Formula	Symmetry	Case	Theory	Remark	Result
monoclinic Ba8Rh2Ag	#12	-	DFT-r2SCAN	-	average volume per atom 46 Å³/atom
hexagonal NaLi2Ru6O12	#174	-	DFT-r2SCAN	-	log-log slope of magnetic moment versus volume 0.89; inverse volume compressibility 176 GPa
hexagonal HfPdGe	#186	-	optB86b-vdW	-	N(E) within ~0.2 eV of E_F 0.268 states/eV per atom
orthorhombic magnesium tetraboride	#62	As_B (6-fold site), on 1 of 32 sublattice sites	DFT (LDA)	-	calculated gap between the highest occupied and lowest unoccupied levels 0.000 eV
AgBS2	I-42d	(103) surface, ending in S over B, from the bulk band edges	DFT-r2SCAN	-	surface electron affinity (EA) 3.8 eV
monoclinic BaTh2S5	#14	-	r²SCAN+rVV10	-	⟨V_Bader⟩(Ba) 25.4 Å3; ⟨V_Bader⟩(Th) 20.1 Å3; ⟨V_Bader⟩(S) 26.8 Å3
US4I	P-1	-	r²SCAN+rVV10	-	mean energy of the filled iodine 5p states measured from the Fermi level -2.18 eV
monoclinic HoNi2B2	#15	-	DFT-r2SCAN	-	elastic stiffness constant C11 326 GPa; elastic stiffness constant C12 124 GPa; elastic stiffness constant C13 97.9 GPa; elastic stiffness constant C22 214 GPa; elastic stiffness constant C23 160 GPa; elastic stiffness constant C33 301 GPa
rock-salt lithium hydride	-	Ca_Li, at the chemical potential limit most favorable to the defect	r²SCAN with HSE06 band edges	further charges may be stable	ΔE_f(q = +1) with the Fermi energy at the VBM -1.56 eV; ΔE_f(q = 0) with the Fermi energy at the VBM 2.32 eV
monoclinic InAl3As2SbP	#6	lattice parameters set to InGa3As2SbP values	DFT-r2SCAN	without LO-TO splitting	ω_max(Γ) 380 cm⁻¹
monoclinic Hf2Ti4Au3C3	#15	-	DFT-r2SCAN	-	plasma frequency ω_p 2.76 eV; v_F,rms 2.67 ×10⁵ m/s; product of electrical resistivity ρ and carrier mean free path λ 19.0 ×10⁻¹⁶ Ω m²; ħω_p,min 1.61 eV; largest intraband plasma frequency 3.24 eV; resistivity scaling figure of merit ρλ for the best axis 14.3 ×10⁻¹⁶ Ω m²
monoclinic SrCrF4	#15	-	r²SCAN with spin–orbit coupling	-	m_orb(Cr) for M ∥ [0.52 0 1] -0.035 Bohr magnetons
rhombohedral lithium bifluoride	#166	electron transport	HSE06 with spin–orbit coupling	-	thermopower S with 1e+18 carriers/cm³ at 900 K -598 μV/K; thermopower S with 1e+19 carriers/cm³ at 900 K -401 μV/K; thermopower S with 1e+20 carriers/cm³ at 900 K -210 μV/K; thermopower S with 1e+21 carriers/cm³ at 900 K -68 μV/K
orthorhombic EuY3	#44	-	DFT-r2SCAN	-	Eu 5d contribution to N(E_F) in states per eV per Eu atom 0.41; Eu 4f contribution to N(E_F) in states per eV per Eu atom 0.38; Y 4d contribution to N(E_F) in states per eV per Y atom 0.53
Pd4PbSb3	P-6m2	-	DFT-r2SCAN	-	bulk modulus B 109 GPa
tetragonal YbGa4Ge2	#108	-	DFT-r2SCAN	-	average volume per atom 20 Å³/atom